Computed values

1. Cs2LiAg3F6 [C2, #5]: r²SCAN+D4 (remark: doubtful) hole mass (harmonic mean over directions) 3.385 m_e
2. BiGeTe3 [C2/m, #12], holes in the valence band: r²SCAN + spin-orbit coupling (remark: The undoped crystal's own electrons and holes change the coefficient by 10 μV/K or more up to 10²⁰ per cm³ at 300 K, up to 10²¹ at 600 K and up to 10²¹ at 900 K, and the second set's often at heavier doping and lower temperature too. Those values, of which some even have their sign reversed, hang on the overlap, and on giving electrons and holes the same relaxation time. r2SCAN can close a real gap. HSE06 gives these bands no gap) Seebeck coefficient at 900 K (doping 1e+21 per cm³) 73 μV/K
3. La2AuZn3 [Fmmm, #69]: r²SCAN reflectance (450 nm) 52 %, reflectance (550 nm) 64 %, reflectance (633 nm) 66 %, reflectance (650 nm) 67 %
4. tetragonal Cu2HgSiTe4(110) with a rhombohedral KNdTe2(10-11) overlayer: r²SCAN+rVV10 work of separation 0.528 J/m², shortest distance across 2.49 Å, interface dipole -1.08 eV
5. ZnCd3SeS2Te [Cm, #8]: r²SCAN energy of formation -0.70 eV per atom
6. cubic diindium trioxide, Al-Mg pair (Al(In)–Mg(In)): HSE (remark: the host may rearrange around Al_In–Mg_In(+2); shallow levels aren't counted) highest stable charge 2 e
7. CoMn3(PO4)4 [Pm, #6]: r²SCAN+U bulk over shear modulus 1.35, longitudinal sound speed 5.42 km/s, transverse sound speed 3.31 km/s, mean sound speed 3.66 km/s, Debye temperature 484 K, minimum lattice thermal conductivity 1.3 W/(m K)
8. Pd2Pt3Al2 [C2/m, #12]: r²SCAN states at the Fermi level per eV per atom of its element (Pd 4d) 0.33, states at the Fermi level per eV per atom of its element (Pt 5d) 0.49, states at the Fermi level per eV per atom of its element (Al 3p) 0.31
9. ZnVSi2O6 [C2/c, #15]: r²SCAN+U mean field temperature 196 K, Curie Weiss temperature -196 K, magnon bandwidth 34 meV, fastest magnon speed 14 km/s, slowest magnon speed 2.1 km/s
10. Sm5Ru19P12 [P-62m, #189]: r²SCAN mean Bader basin volume (Sm) 16.3 Å³, mean Bader basin volume (Ru) 15.4 Å³, mean Bader basin volume (P) 13.7 Å³
11. CaAl2O4 (calcium monoaluminate) [P21/m, #11], antisite Ca on the Al sublattice, site 2e at 0.35 0.25 0.87, in the growth that favours it most: r²SCAN with HSE06 band edges (remark: further charges may be stable) formation energy with Fermi level at valence band top (charge 0) 3.23 eV, formation energy with Fermi level at valence band top (charge -1) 4.84 eV
12. Sr4PtAu3 [Pmm2, #25]: r²SCAN elastic constant (C11) 64.5 GPa, elastic constant (C12) 35.9 GPa, elastic constant (C13) 29.6 GPa, elastic constant (C22) 70.6 GPa, elastic constant (C23) 37.2 GPa, elastic constant (C33) 77.9 GPa
13. BaMg5Sn2 [Immm, #71]: r²SCAN permittivity at 633 nm (ε1) 6.1, permittivity at 633 nm (ε2) 30
14. C2INO [P-1, #2], at 8 GPa: HSE06+D3 lowest optical phonon at the zone centre (negative if imaginary) 54.53 cm⁻¹
15. RuAsSe [P21/c]: HSE (remark: doubtful: it includes the strain energy of another functional's geometry) energy of formation -0.61 eV per atom
16. Gd2MgGe2 [P4/mbm, #127]: HSE computed band gap 0.00 eV
17. Ta4GaSi [P4/mcc]: r²SCAN states at the Fermi level per eV per atom of its element (Ta 5d) 0.67, states at the Fermi level per eV per atom of its element (Ga 4s) 0.011, states at the Fermi level per eV per atom of its element (Ga 4p) 0.078, states at the Fermi level per eV per atom of its element (Si 3p) 0.058
18. KAcW2O8 [C2/m]: r²SCAN volume 15.1 Å³ per atom
19. ScZr2N3 [P-3m1, #164], on the lattice of YZr2N3: vdW-DF-cx+U+SOC computed band gap 0.00 eV
20. Li2B6O9F2 [Cc, #9], antisite O on the F sublattice, site 4a at 0.27 0.36 0.15: r²SCAN with HSE06 band edges zero phonon line (electron capture at charge 0) 5.65 eV, relaxation energy (electron capture at charge 0) 1.51 eV, mean phonon energy (electron capture at charge 0) 114 meV, lower bound on the Huang Rhys factor (electron capture at charge 0) 13.2, classical barrier to nonradiative capture (electron capture at charge 0) 2.83 eV, emission peak if radiative (electron capture at charge 0) 4.14 eV
21. high-pressure delta-divanadium pentoxide, V 2p core electrons, reference: vanadium, in space group 229: r²SCAN binding energy from the valence band top 514.67 eV, binding energy shift 2.57 eV, initial state part of the shift 1.30 eV, screening part of the shift 1.27 eV
22. SrCoS2O8 [C2/m]: PET-OMat-S (machine-learned potential) bulk modulus 54 GPa
23. Hf2Mo4Ga3C3 [C2/c, #15]: r²SCAN states at the Fermi level 0.46 per eV per atom
24. La2Pd4AgSn3 [P-4m2]: r²SCAN volume 22.4 Å³ per atom
25. VRuCo2 [P4/mmm, #123]: HSE12s elastic Debye temperature 584.4 K
26. LaSc2Rh9 [C2/m, #12], Co at the Rh position (12-fold site), 1 in 27: SevenNet-l3i5 (machine-learned potential) substitution energy 0.34 eV
27. MnAsO4 (manganese(III) arsenate) [Pnma, #62]: HSE computed band gap 2.93 eV
28. TlBaNpCl6 [P-31c]: r²SCAN+U sizes of spin moments (with spin-orbit coupling, Np) 3.57 μB, net spin moment (with spin-orbit coupling) 3.88 μB per formula unit
29. ZnIn2Po4 [I-4, #82]: r²SCAN + spin-orbit coupling r2SCAN gap with the coupling 0.00 eV
30. Cu6ZnAl3 [P21/m, #11]: r²SCAN net moment 0.00 μB per atom
31. BaEu2PtO5 [P-4b2, #117]: r²SCAN electrons per atom (filled shells, Ba 5p) 5.9, band centre from the Fermi level (filled shells, Ba 5p) -12.02 eV, electrons per atom (filled shells, Eu 5d) 1.2, band centre from the Fermi level (filled shells, Eu 5d) -3.39 eV, electrons per atom (filled shells, Eu 4f) 6.3, band centre from the Fermi level (filled shells, Eu 4f) -1.04 eV
32. CaAuZnSi2 [I-4m2, #119], (0 0 1) surface plane, outermost layer a half-occupied layer of AuZn, subsurface Si: r²SCAN surface energy 1.26 J/m²